crystal, space group, case, method, remark, result
MgCr2V2S8, "Imm2, orthorhombic", -, r2SCAN, -, S_vib at 50 K 22 J/(mol K); S_vib at 100 K 86 J/(mol K); S_vib at 200 K 222 J/(mol K); S_vib at 298 K 330 J/(mol K); S_vib at 600 K 542 J/(mol K); S_vib at 1000 K 705 J/(mol K)
LaFe4P12, Im-3, -, r2SCAN, -, S_vib at 50 K 10 J/(mol K); S_vib at 100 K 56 J/(mol K); S_vib at 200 K 201 J/(mol K); S_vib at 298 K 330 J/(mol K); S_vib at 600 K 598 J/(mol K); S_vib at 1000 K 809 J/(mol K)
BaAg2In, R-3m, -, r2SCAN, -, energy above the convex hull 46 meV atom⁻¹; cohesive energy 2.86 eV per atom; N(E_F) 0.50 per eV per atom; bare linear specific-heat coefficient γ_b 4.68 mJ/(mol K²); density 6.72 g/cm^3
Ag5Ga2, C2/c, -, r2SCAN, -, energy above the convex hull 24 meV atom⁻¹; cohesive energy 2.85 eV per atom; N(E_F) 0.26 per eV per atom; bare linear specific-heat coefficient γ_b 4.34 mJ/(mol K²); density 9.52 g/cm^3
ZrTiFe2, "P4/mmm, tetragonal", -, PBEsol+DMFT, -, Sommerfeld coefficient 4.812 mJ/(mol K²)
LaTiPt2Zn, "I-4m2, tetragonal", "(100) face, 6.0 Å slab", PBEsol+DMFT, -, Sommerfeld coefficient 15.085 mJ/(mol K²)
Mg4FeRh5, "P4/mmm, tetragonal", -, r2SCAN, -, energy above the convex hull 3 meV atom⁻¹; cohesive energy 4.31 eV per atom; N(E_F) 0.36 per eV per atom; bare linear specific-heat coefficient γ_b 8.4 mJ/(mol K²); density 7.67 g/cm^3
B5N4Sb, "I-4, tetragonal", -, r2SCAN, -, lowest zone-center optical phonon frequency (negative if imaginary) 300.5 cm⁻¹; mean coefficient of linear thermal expansion at T = 300 K 7.815 ppm/K; CTE perpendicular to c at 300 K 10.59 ppm/K; c-axis coefficient of thermal expansion (CTE) at 300 K 2.257 ppm/K; heat-capacity-weighted average of the mode Grüneisen parameters at 300 K 1.947; C_p at 300 K 130.4 J/(mol K)
SrFeSbO5, "C2/c, monoclinic", -, "harmonic phonons in HSE06 (as a correction to r2SCAN's, with PBEsol+U's Born charges)", -, "vibrational entropy at 298 K (HSE06) 160.0 J/(mol K); HSE06 harmonic constant-volume heat capacity C_V at 298 K 152.0 J/(mol K); upper-to-lower edge frequency ratio of the lowest phonon band gap (HSE06, 1 if no gap) 1.09; highest zone-centre mode wavenumber from HSE06 neglecting LO/TO splitting 828 cm⁻¹; minimum phonon frequency ω_min from the HSE06 hybrid functional (negative if imaginary, otherwise 0) 0 cm⁻¹; lowest ω_opt(Γ) from HSE06 (< 0 if imaginary) 67 cm⁻¹"
ZnCoCr4O8, "F-43m, cubic", -, r2SCAN+U, -, "constant-volume heat capacity (Cv, 50 K) 20 J/(mol K); constant-volume heat capacity (Cv, 100 K) 74 J/(mol K); constant-volume heat capacity (Cv, 200 K) 186 J/(mol K); constant-volume heat capacity (Cv, 298 K) 252 J/(mol K); constant-volume heat capacity (Cv, 600 K) 319 J/(mol K); constant-volume heat capacity (Cv, 1000 K) 337 J/(mol K)"
non-crystalline Si-Al-Sr-O (cation ratio Si:Al:Sr = 58:33:9), -, -, r2SCAN+rVV10, a learned potential made the glass, vibrational contribution to the entropy at 300 K 1.79 k_B per atom; energy of zero-point motion 97.0 meV atom⁻¹
CuTi4S8, "R-3m, rhombohedral", -, r2SCAN, -, energy above the convex hull 71 meV atom⁻¹; cohesive energy 4.91 eV per atom; N(E_F) 0.47 per eV per atom; bare linear specific-heat coefficient γ_b 14.6 mJ/(mol K²); density 3.50 g/cm^3